Formula, Symmetry, Functional, Result
Pt2PdAl, P4/mbm, r2SCAN meta-GGA, energy above hull 20 meV/atom; cohesive energy 5.46 eV/atom; states at Fermi level 0.71 per eV per atom; unenhanced Sommerfeld coefficient 6.72 mJ/(mol K²); density 14.69 g/cm³; formation energy with spin-orbit coupling -0.672 eV/atom
Rb6ZrF12, R-3, r2SCAN meta-GGA, energy above hull 70 meV/atom; cohesive energy 4.02 eV/atom; states at Fermi level 0.76 per eV per atom; unenhanced Sommerfeld coefficient 34.2 mJ/(mol K²); density 3.27 g/cm³
Cs2LaPaS4, P2/m, r2SCAN+rVV10, energy above hull 32 meV/atom; cohesive energy 5.06 eV/atom; states at Fermi level 0.54 per eV per atom; unenhanced Sommerfeld coefficient 10.16 mJ/(mol K²); density 5.15 g/cm³; formation energy with spin-orbit coupling -1.937 eV/atom
Ag2MnInSe4, I-4, r2SCAN+rVV10, energy above hull 57 meV/atom; cohesive energy 3.37 eV/atom; states at Fermi level 0.40 per eV per atom; unenhanced Sommerfeld coefficient 7.52 mJ/(mol K²); density 5.59 g/cm³
Mg3Ga2Sn, P4/mmm, r2SCAN meta-GGA, energy above hull 102 meV/atom; cohesive energy 2.45 eV/atom; states at Fermi level 0.35 per eV per atom; unenhanced Sommerfeld coefficient 4.98 mJ/(mol K²); density 4.52 g/cm³; formation energy with spin-orbit coupling -0.102 eV/atom
Ti3Ni2IrGa3, P-62m, r2SCAN meta-GGA, energy above hull 72 meV/atom; cohesive energy 4.95 eV/atom; states at Fermi level 0.40 per eV per atom; unenhanced Sommerfeld coefficient 8.46 mJ/(mol K²); density 8.65 g/cm³; formation energy with spin-orbit coupling -0.618 eV/atom
HfZrAl2, P4/mmm, r2SCAN meta-GGA, energy above hull 83 meV/atom; cohesive energy 5.24 eV/atom; states at Fermi level 0.66 per eV per atom; unenhanced Sommerfeld coefficient 6.24 mJ/(mol K²); density 7.11 g/cm³; formation energy with spin-orbit coupling -0.433 eV/atom
Ti2V3Mn, R-3m, r2SCAN meta-GGA, energy above hull 40 meV/atom; cohesive energy 4.48 eV/atom; states at Fermi level 1.15 per eV per atom; unenhanced Sommerfeld coefficient 16.26 mJ/(mol K²); density 5.94 g/cm³